Computed values

1. V<sub>12</sub>GaSi<sub>3</sub> (Pmmm): r2SCAN shear modulus 80.2 GPa, Young's modulus 212 GPa, Poisson ratio 0.32, density 6.13 g/cm³, hydrostatic bulk modulus 199 GPa, universal anisotropy index 0.15
2. Al<sub>3</sub>O<sub>3</sub>N (Pnma): r2SCAN shear modulus 149 GPa, Young's modulus 369 GPa, Poisson ratio 0.24, density 3.74 g/cm³, hydrostatic bulk modulus 235 GPa, universal anisotropy index 0.74; vs lab value: Al3O3N (cubic, Fd-3m): density = 3.78 g/cm³ (calculated from lattice parameter); Al3O3N (spinel, Fd-3m): Young's modulus = 330 GPa (298 K)
3. SrAu<sub>2</sub>Zn<sub>3</sub> (P6/mmm): PBEsol shear modulus 32 GPa, Young's modulus 85 GPa
4. ZrTa<sub>5</sub>C<sub>6</sub> (C2/m): r2SCAN shear modulus 222 GPa, Young's modulus 541 GPa, Poisson ratio 0.22, density 13 g/cm³, hydrostatic bulk modulus 321 GPa, universal anisotropy index 0.20
5. VPdAu<sub>2</sub> (P2<sub>1</sub>/m): r2SCAN shear modulus 51.6 GPa, Young's modulus 139 GPa, Poisson ratio 0.35, density 14.2 g/cm³, hydrostatic bulk modulus 152 GPa, universal anisotropy index 0.93
6. C<sub>20</sub>H<sub>6</sub>F<sub>10</sub>N<sub>2</sub> (P-1): r2SCAN+rVV10 shear modulus 6.6 GPa, Young's modulus 17.5 GPa, Poisson ratio 0.32, density 1.94 g/cm³, hydrostatic bulk modulus 14.2 GPa, universal anisotropy index 9.7
7. YBS<sub>3</sub> (P2<sub>1</sub>/c): r2SCAN shear modulus 31.3 GPa, Young's modulus 80.0 GPa, Poisson ratio 0.28, density 3.36 g/cm³, hydrostatic bulk modulus 59.6 GPa, universal anisotropy index 0.55
8. Cu<sub>6</sub>AgAu<sub>6</sub> (I4/mmm): r2SCAN shear modulus 30 GPa, Young's modulus 85 GPa
9. V<sub>6</sub>RhGa (Pm-3): r2SCAN shear modulus 95.0 GPa, Young's modulus 247 GPa, Poisson ratio 0.30, density 7.43 g/cm³, hydrostatic bulk modulus 209 GPa, universal anisotropy index 0.17
10. Ca<sub>2</sub>Ir<sub>3</sub>Al (R-3m): r2SCAN shear modulus 55.4 GPa, Young's modulus 147 GPa, Poisson ratio 0.33, density 10.6 g/cm³, hydrostatic bulk modulus 145 GPa, universal anisotropy index 0.31
11. stannite Cu2HgSnTe4: r2SCAN shear modulus 21 GPa, Young's modulus 54 GPa
12. HfRh<sub>3</sub>B (Pm-3m): PBEsol shear modulus 114 GPa, Young's modulus 296 GPa
13. YFe<sub>2</sub>CP (Cmcm): r2SCAN shear modulus 94.0 GPa, Young's modulus 229 GPa, Poisson ratio 0.22, density 6.09 g/cm³, hydrostatic bulk modulus 135 GPa, universal anisotropy index 0.15
14. BiCu<sub>2</sub>F<sub>6</sub> (C2/m): r2SCAN shear modulus 12.7 GPa, Young's modulus 35.5 GPa, Poisson ratio 0.40, density 5.83 g/cm³, hydrostatic bulk modulus 54.0 GPa, universal anisotropy index 24
15. C<sub>10</sub>H<sub>16</sub>N<sub>2</sub>O<sub>4</sub> (P2<sub>1</sub>): r2SCAN+rVV10 shear modulus 3.5 GPa, Young's modulus 9.6 GPa, Poisson ratio 0.37, density 1.35 g/cm³, hydrostatic bulk modulus 11.8 GPa, universal anisotropy index 1.9
16. Ni<sub>2</sub>MnO<sub>4</sub> (Cmmm): r2SCAN+U shear modulus 85 GPa, Young's modulus 215 GPa